r²SCAN predicts that cubic perovskite barium titanium oxide has a volume of the conventional unit cell of 64.40 Å³ and a number of atoms in the cell of 5.
r2SCAN+rVV10 predicts that AgF3Li2 (space group P-3m1, No. 164) has a volume of the conventional unit cell (6 atoms) of 58.50 Å³.
r2SCAN0 predicts that MgSiF6 (space group Fm-3m) has a volume of the conventional unit cell of 384.0 Å³, a number of atoms in the cell of 32 and a volume per atom of 12.00 Å³.
GGA-PBE predicts that Al7Co2Cu4Ni2 (space group P3m1, No. 156) has a volume of the conventional unit cell (15 atoms) of 213.2 Å³.
r2SCAN+rVV10 gives V2MoSe4S2 (space group P3m1) a volume of the conventional unit cell (Z = 1) of 182.0 Å³.
PET-OMAD-S (machine-learned potential) gives Zr2CN (space group P4/mmm) a volume of the conventional unit cell of 48.92 Å³ and a number of formula units Z of 1.
PET-MAD-S 1.6 (machine-learned potential) gives HfN2V (space group P-6m2, No. 187) a volume of the conventional unit cell (4 atoms) of 40.12 Å³ and a volume per atom of 10.03 Å³.
PET-MAD-S 1.6 (machine-learned potential) predicts that BrCsI2Sn (space group Pmmm, No. 47) has a volume of the conventional unit cell (5 atoms) of 219.0 Å³.
PBE+D3(BJ) predicts that gallium(II) telluride (space group R3m, No. 160) has a volume of the conventional unit cell (hexagonal axes) of 357.8 Å³ and a number of formula units Z of 6.
DFT-LDA predicts that O3PbZn (space group R32, No. 155) has a volume of the conventional unit cell (hexagonal axes, Z = 6) of 363.2 Å³ and a volume per atom of 12.11 Å³.
GGA-PBEsol gives LaAu2InO4 (space group C2/m) a volume of the conventional unit cell of 270.3 Å³ and a number of atoms in the cell of 16.
r²SCAN gives Mg2Cu3Zn (space group P63/mmc) a volume of the conventional unit cell (Z = 2) of 172.7 Å³.
SevenNet-0+D3(BJ) (machine-learned potential) gives AlInO3 (space group R3m, No. 160) a volume of the conventional unit cell (hexagonal axes, Z = 3) of 166.0 Å³.
r²SCAN gives Li6RhSr (space group R-3m, No. 166) a volume of the conventional unit cell (hexagonal axes, 24 atoms) of 517.0 Å³.
r²SCAN gives CaP2 (space group P21/m, No. 11) a volume of the conventional unit cell of 121.7 Å³ and a number of atoms in the cell of 6.
r2SCAN+rVV10 gives HfNb3Se2 (space group C2/m, No. 12) a volume of the conventional unit cell of 460.8 Å³, a number of formula units Z of 4 and a volume per atom of 19.20 Å³.
GGA-PBEsol gives Rh4Cd3Pb (space group Im-3m) a volume of the conventional unit cell (16 atoms) of 261.0 Å³.
r2SCAN+rVV10 gives Br3CsTi (space group P63/mmc, No. 194) a volume of the conventional unit cell (Z = 2) of 312.7 Å³.
GGA-PBEsol predicts that Ba2O10P2U (space group C2/m, No. 12) has a volume of the conventional unit cell (Z = 2) of 462.5 Å³ and a volume per atom of 15.42 Å³.
r2SCAN+rVV10 gives B12Ba8S7 (space group P4/mmm, No. 123) a volume of the conventional unit cell of 557.3 Å³ and a number of atoms in the cell of 27.
GGA-PBEsol gives D03 Fe3Ni a volume of the conventional unit cell (16 atoms) of 177.6 Å³ and a volume per atom of 11.10 Å³.
MACE-MPA-0 (machine-learned potential) gives aluminium niobate (space group Pmma, No. 51) a volume of the conventional unit cell (Z = 2) of 163.0 Å³.
GGA-PBE predicts that CGe3 (space group P-4m2, No. 115) has a volume of the conventional unit cell of 70.04 Å³, a number of formula units Z of 1 and a volume per atom of 17.51 Å³.
r²SCAN predicts that Cu4La3Pb4 (space group Immm, No. 71) has a volume of the conventional unit cell of 528.7 Å³ and a number of atoms in the cell of 22.
r²SCAN gives NbO6Sr2Ti (space group P4/mmm, No. 123) a volume of the conventional unit cell of 126.1 Å³, a number of formula units Z of 1 and a volume per atom of 12.61 Å³.
r²SCAN gives Ni5V3 (space group Cmmm, No. 65) a volume of the conventional unit cell of 181.4 Å³ and a number of formula units Z of 2.
GGA-PBE predicts that NSeTa (space group P21/c, No. 14) has a volume of the conventional unit cell (12 atoms) of 181.7 Å³ and a volume per atom of 15.14 Å³.
r2SCAN+rVV10 gives Rb3Ag4Br9 (space group R-3m) a volume of the conventional unit cell (hexagonal axes) of 1463 Å³ and a number of formula units Z of 3.
GGA-PBEsol predicts that InAs (space group Immm) has a volume of the conventional unit cell (4 atoms) of 90.31 Å³.
PET-MAD-S 1.6+D3(BJ) (machine-learned potential) gives As2OSeS (space group P1) a volume of the conventional unit cell of 216.8 Å³ and a number of atoms in the cell of 10.
r²SCAN gives GaMgNO (space group Pca21, No. 29) a volume of the conventional unit cell (Z = 4) of 187.5 Å³ and a volume per atom of 11.72 Å³.
HSE predicts that C2LuNi (space group Amm2, No. 38) has a volume of the conventional unit cell of 91.76 Å³ and a number of atoms in the cell of 8.